compound  symmetry  case  theory  lattice thermal conductivity along c at 300 K by the Boltzmann equation in r2SCAN [W/(m K)]
Al<sub>6</sub>TeO<sub>12</sub>  R-3  temperature: 300  r2SCAN meta-GGA  23.58
MgCdTe2  I-42d  temperature: 300  r2SCAN+rVV10  4.53